First-principles data

## β-Al<sub>0.25</sub>In<sub>0.5</sub>Ga<sub>1.25</sub>O<sub>3</sub>/β-In<sub>0.25</sub>Ga<sub>1.75</sub>O<sub>3</sub> heterojunction on a (010) β-Al<sub>0.25</sub>In<sub>0.5</sub>Ga<sub>1.25</sub>O<sub>3</sub> substrate
a dielectric-dependent hybrid + SOC results
remark: this method failed a lab check: barrier for holes
hole barrier from the first layer into the second: 0.103 eV

## SrTiO<sub>3</sub>/KTaO<sub>3</sub> heterojunction on a (001) K<sub>0.5</sub>Ag<sub>0.5</sub>Ta<sub>0.25</sub>Sb<sub>0.75</sub>O<sub>3</sub> substrate
a dielectric-dependent hybrid + SOC results
hole barrier from the first layer into the second: 0.454 eV
calculated first layer's gap: 3.428 eV
calculated second layer's gap: 3.822 eV